Computed values

RaMg2SeS2 (Immm) was studied in GGA-PBEsol, where its cell volume (12 atoms) equals 292.0 Å³.
Within BEEF-vdW, Li3MoSe3F3 (R3) is found to have a volume of the unit cell (hexagonal axes, Z = 3) of 521.9 Å³.
Within optB88-vdW, PbSiP2 (P3m1) is found to have a volume of the conventional unit cell of 108.0 Å³ and a number of formula units Z of 1.
Within PET-OMAD-S (machine-learned potential), MgZnTe2 (R3m) is found to have a cell volume V (hexagonal axes) of 367.2 Å³, a number of formula units Z of 3 and a volume per atom of 30.60 Å³.
Within rVV10, gallium mononitride (P6_3/mmc) is found to have a unit cell volume of 63.97 Å³ and a number of atoms in the cell of 4.
Cs7CaTe5F23 (P-1) was studied in r2SCANh, where its cell volume (Z = 1) equals 842.0 Å³.
Tl3LaBr6 (Pmc2_1) was studied in GGA-PBE, where its unit cell volume equals 724.4 Å³ and its number of atoms in the cell equals 20.
AgAu2Sn (R3m) was studied in SevenNet-l3i5 (machine-learned potential), where its unit cell volume (hexagonal axes) equals 477.1 Å³ and its number of atoms in the cell equals 24.
Within r²SCAN, AuI (P-6m2) is found to have a volume of the conventional unit cell of 80.40 Å³ and a number of formula units Z of 1.
Within r2SCAN+rVV10, HgCd3Te4 (P-43m) is found to have a volume of the conventional unit cell of 277.0 Å³ and a number of formula units Z of 1.
calcium digermanide (P6_3mc) was studied in GGA-PBEsol, where its cell volume equals 137.9 Å³, its number of atoms in the cell equals 6 and its volume per atom equals 22.98 Å³.
Within optB88-vdW, CsRbSe2 (Pmc21) is found to have a cell volume V of 285.7 Å³, a number of atoms in the cell of 8 and a volume per atom of 35.72 Å³.